First-principles data

Sr2Ni (space group No. 12) by DFT (r2SCAN) (remark: the magnetic order is undecided) => magnetic moment 0.08 Bohr magnetons per atom
Ba3GaO (space group No. 221) by r2SCAN+rVV10 => electric field gradient Vzz at Ba -15.9 ×10²¹ V/m², asymmetry parameter of the electric field gradient at Ba 0.00, abs(CQ) for Ba 90.9 MHz, highest-frequency Ba NQR line 45.5 MHz, electric field gradient Vzz at Ga 0.00 ×10²¹ V/m², electric field gradient Vzz at O 0.00 ×10²¹ V/m²
K2AcScTe4 (space group P2/m) by r2SCAN+rVV10 => effective mass of electrons 0.77 m₀
ordered Rb0.5Li0.5Sn (space group No. 2) by r2SCAN+rVV10 => V/N 32.7 Å³ per atom
Rb5PTe (space group P4/mmm) by r2SCAN+rVV10 => formation energy per atom -0.69 eV/atom
Cs2LiCaBr5 (space group No. 36) by r2SCAN+SOC => energy separation of the spin-split valence bands 0.00 meV, spin-splitting energy ΔE (CB) 0.00 meV
C18H18O5 (space group No. 5) by r2SCAN+rVV10 => hole effective mass along the b axis 1.9 m₀, mh* along a 8.2 m₀
FePt3Sb8 (space group P2/m) by DFT (r2SCAN) => PDOS(EF) of iron 3d orbitals per eV per atom of Fe 0.41, PDOS(EF) of platinum 5d orbitals per eV per atom of Pt 0.070, PDOS(EF) of antimony 5s orbitals per eV per atom of Sb 0.020, PDOS(EF) of antimony 5p orbitals per eV per atom of Sb 0.19
SrPbTeO6 (space group No. 149) by MACE-MPA-0 (machine-learned potential) => isotropic shear modulus μ (Hill approximation) 37.75 GPa, VRH Young's modulus 97.71 GPa, C11 179.5 GPa, C12 96.74 GPa, C13 34.72 GPa, C33 91.12 GPa
Sr2Zn2O2TeS (space group No. 156) by r2SCAN+SOC (remark: The undoped crystal's own electrons and holes change the coefficient by 10 μV/K or more up to 10¹⁸ per cm³ at 900 K, and the second set's often at heavier doping and lower temperature too. Those values hang on the gap, and on giving electrons and holes the same relaxation time. r2SCAN usually makes a gap too narrow. HSE06 gives these bands a gap of 1.30 eV) => Seebeck coefficient α at 600 K without doping -83 μV K⁻¹, Seebeck coefficient α at 900 K without doping -86 μV K⁻¹
La3Ni2Ge4 (space group No. 12) by DFT (r2SCAN) => 5d orbital population per La atom (occupied states) 2.1, centre of gravity of the occupied La 5d states with respect to the Fermi energy -2.22 eV, 4f orbital population per La atom (occupied states) 0.2, centre of gravity of the occupied La 4f states with respect to the Fermi energy -1.45 eV, 3d orbital population per Ni atom (occupied states) 8.9, centre of gravity of the occupied Ni 3d states with respect to the Fermi energy -1.65 eV
Sc2TcNi (space group No. 123), (110) surface plane by DFT (r2SCAN) => work function φ 3.88 eV
ScIn2 (space group Pnma) by DFT (r2SCAN) => bare plasma frequency ωpl 3.46 eV, rms electron group velocity at EF 3.90 ×10⁵ m/s, electrical resistivity times electron MFP 17.6 ×10⁻¹⁶ Ω m², lowest Drude plasma frequency 2.86 eV, maximum plasma energy ħω_p 3.77 eV, ρλ product along the best axis 14.8 ×10⁻¹⁶ Ω m²
CuMn2Se4 (space group C2/m) by HISS => magnetic moment 1.00 Bohr magnetons per atom
Al4Ge3O12 (space group No. 10) by HSE06 with spin-orbit coupling where it matters, at 300 K => density of states effective mass for electrons mde with the HSE06 hybrid functional 0.44 m₀
HfSnO4 (space group No. 13) by DFT (r2SCAN) => optical dielectric constant calculated with r2SCAN 4.23